1. hexagonal scandium titanium boride ScTiB4 (P6/mmm), superlattice period 2 + 2: TM V/N 9.1 Å3/atom
2. BaSrSeS (R3m): r2SCAN+rVV10 shear modulus 28.3 GPa, Young's modulus 70.6 GPa, Poisson's ratio (μ) 0.25, theoretical density 4.43 g cm⁻³, bulk modulus 46.5 GPa, Ranganathan–Ostoja-Starzewski anisotropy index 0.81
3. zinc-blende BN (110)/orthorhombic Bi2S3 (100), coincidence cell 2: r2SCAN+rVV10 with HSE06 band edges Ev(BN) - Ev(Bi2S3) -1.08 eV, Ec(BN) - Ec(Bi2S3) 3.08 eV
4. orthorhombic Zn2SnO4 (010) [spinel (110)] with a cubic LaSn3 (110) overlayer: r2SCAN+rVV10 (remark: this method failed a lab check: work of separation) ideal work of separation (W_sep) 2.63 J m-2
5. monoclinic UO2(SeO3) (uranyl selenite) (P2_1/m), (101)-oriented surface: r2SCAN+D4 (remark: perhaps lowered by a distortion) surface energy 0.50 J m-2
6. tetragonal zirconium zinc germanide ZrZnGe2(110) surface (P4/nmm): r²SCAN surface energy 1.24 J m-2
7. monoclinic copper gold germanide CuAu8Ge2 (C2/m): r²SCAN reflectance at 450 nm 61 %, reflectance at 550 nm 66 %, reflectance at 633 nm 69 %, reflectance at 650 nm 69 %
8. orthorhombic barium strontium germanide BaSr2Ge4 (Immm): r²SCAN mean Bader charge on barium atoms 1.21 e, mean Bader charge on strontium atoms 1.31 e, mean Bader charge on germanium atoms -0.96 e